{"formula": "MgHfPt2Sb2", "sg": "I-42d", "xc": "DFT-PBEsol", "volume of the unit cell (Z = 4) [Å³]": 502.7, "volume per atom [Å³]": 20.95}
{"formula": "2H-GaAs", "xc": "DFT-HSE06", "cell volume (4 atoms) [Å³]": 91.76, "volume per atom [Å³]": 22.94}
{"formula": "ZrNbMoS5", "sg": "P1", "xc": "r²SCAN+rVV10", "unit cell volume [Å³]": 300.5, "number of atoms in the cell": 16}
{"formula": "C2 Mo1 Ta1", "sg": "P6₃/mmc", "xc": "DFT-r2SCAN", "unit cell volume [Å³]": 85.52, "number of atoms in the cell": 8}
{"formula": "Cs1 Ge1 S5 Ta1", "sg": "P-1", "xc": "DFT-r2SCAN", "cell volume V [Å³]": 441.3, "number of formula units Z": 2}
{"formula": "Y5Ga2Sb", "sg": "I4/mcm", "xc": "DFT-r2SCAN", "unit cell volume [Å³]": 848.3, "number of formula units Z": 4}
{"formula": "B2 Mo1 Sc1", "sg": "Pmc2₁", "xc": "DFT-r2SCAN", "cell volume V (Z = 2) [Å³]": 91.68, "volume per atom [Å³]": 11.46}
{"formula": "GaCrO3", "sg": "R-3", "xc": "DFT-HSE06", "cell volume V (hexagonal axes, Z = 6) [Å³]": 289.2}